| Crystal | Space group | Case | Functional | Remark | Result |
|---|---|---|---|---|---|
| chalcopyrite-type zinc germanium phosphide | - | hydrogen in an interstitial position | r²SCAN with HSE06 band edges | - | zero phonon line (electron capture at charge 0) 0.97 eV; relaxation energy (electron capture at charge 0) 0.38 eV; mean phonon energy (electron capture at charge 0) 96 meV; classical barrier to nonradiative capture (electron capture at charge 0) 0.23 eV; emission peak if radiative (electron capture at charge 0) 0.59 eV; emission width at 300 K (electron capture at charge 0) 0.46 eV |
| Ca2VO4Cl | Pbcm | O on Cl's site | r²SCAN with HSE06 band edges | - | zero phonon line (hole capture at charge -1) 2.58 eV; relaxation energy (hole capture at charge -1) 1.29 eV; mean phonon energy (hole capture at charge -1) 42 meV; lower bound on the Huang Rhys factor (hole capture at charge -1) 30.9; classical barrier to nonradiative capture (hole capture at charge -1) 0.32 eV; emission peak if radiative (hole capture at charge -1) 1.29 eV |
| magnesium metaphosphate | C2/c, No. 15 | copper substituting for magnesium, on the 4c site with fractional coordinates (0.25, 0.25, 0) | r²SCAN with HSE06 band edges | - | zero phonon line (hole capture at charge -1) 4.63 eV; relaxation energy (hole capture at charge -1) 1.04 eV; mean phonon energy (hole capture at charge -1) 87 meV; lower bound on the Huang Rhys factor (hole capture at charge -1) 11.9; classical barrier to nonradiative capture (hole capture at charge -1) 3.11 eV; emission peak if radiative (hole capture at charge -1) 3.60 eV |
| yttrium carbodiimide | C2/m, No. 12 | sulfur substituting for nitrogen, crystallographic site 4i, (x, y, z) = (0.01, 0, 0.24) | r²SCAN with HSE06 band edges | - | zero phonon line (hole capture at charge -1) 2.03 eV; classical barrier to nonradiative capture (hole capture at charge -1) 0.12 eV |
| weberite-type Y3TaO7 | C2221, No. 20 | tantalum antisite on the yttrium site, on the 8c site with fractional coordinates (0.23, 0.27, 0.26) | r²SCAN with HSE06 band edges | further charges may be stable | zero phonon line (hole capture at charge 0) 3.71 eV; relaxation energy (hole capture at charge 0) 1.12 eV; mean phonon energy (hole capture at charge 0) 52 meV; lower bound on the Huang Rhys factor (hole capture at charge 0) 21.3; emission peak if radiative (hole capture at charge 0) 2.59 eV |
| calcium indium sulfide | Cccm, No. 66 | fluorine substituting for sulfur, 8l Wyckoff site, x = 0.21, y = 0.93, z = 0 | r²SCAN with HSE06 band edges | further charges may be stable | zero phonon line (hole capture at charge -1) 2.07 eV; relaxation energy (hole capture at charge -1) 0.83 eV; mean phonon energy (hole capture at charge -1) 22 meV; lower bound on the Huang Rhys factor (hole capture at charge -1) 38.4; classical barrier to nonradiative capture (hole capture at charge -1) 0.46 eV; emission peak if radiative (hole capture at charge -1) 1.24 eV |
| AgZnInTe3 | Cm | Zn vacancy | r²SCAN+rVV10 with HSE06 band edges | further charges may be stable | zero phonon line (electron capture at charge -1) 0.71 eV; relaxation energy (electron capture at charge -1) 0.07 eV; emission peak if radiative (electron capture at charge -1) 0.65 eV; emission width at 300 K (electron capture at charge -1) 0.14 eV |
| Ge3SeS2 | P21/m, No. 11 | sulfur vacancy, crystallographic site 2e, x/a = 0.73, y/b = 0.25, z/c = 0.95 | r²SCAN+rVV10 with HSE06 band edges | further charges may be stable | zero phonon line (hole capture at charge -1) 0.49 eV; relaxation energy (hole capture at charge -1) 0.26 eV |
| Hf3GeO8 | I-42m | Hf vacancy, site 2a at 0 0 0 | r²SCAN with HSE06 band edges | further charges may be stable | zero phonon line (electron capture at charge -3) 4.85 eV; relaxation energy (electron capture at charge -3) 1.51 eV; mean phonon energy (electron capture at charge -3) 51 meV; lower bound on the Huang Rhys factor (electron capture at charge -3) 29.7; classical barrier to nonradiative capture (electron capture at charge -3) 1.85 eV; emission peak if radiative (electron capture at charge -3) 3.34 eV |
| delta-strontium metasilicate | - | chlorine substituting for oxygen, crystallographic site 2i, (x, y, z) = (0.13, 0.6, 0.06) | r²SCAN with HSE06 band edges | - | zero phonon line (hole capture at charge -1) 4.46 eV; relaxation energy (hole capture at charge -1) 2.72 eV; emission peak if radiative (hole capture at charge -1) 1.74 eV; emission width at 300 K (hole capture at charge -1) 0.98 eV |
| potassium lanthanum sulfide | R-3m, No. 166 | zirconium substituting for lanthanum | r²SCAN+rVV10 with HSE06 band edges | further charges may be stable | zero phonon line (hole capture at charge 0) 2.73 eV; relaxation energy (hole capture at charge 0) 0.43 eV; mean phonon energy (hole capture at charge 0) 32 meV; lower bound on the Huang Rhys factor (hole capture at charge 0) 13.5; classical barrier to nonradiative capture (hole capture at charge 0) 3.05 eV; emission peak if radiative (hole capture at charge 0) 2.30 eV |
| ScAlCO | P63mc, No. 186 | scandium vacancy | r²SCAN with HSE06 band edges | further charges may be stable | zero phonon line (electron capture at charge +3) 1.25 eV; relaxation energy (electron capture at charge +3) 0.64 eV; mean phonon energy (electron capture at charge +3) 46 meV; lower bound on the Huang Rhys factor (electron capture at charge +3) 13.9; classical barrier to nonradiative capture (electron capture at charge +3) 0.15 eV; emission peak if radiative (electron capture at charge +3) 0.61 eV |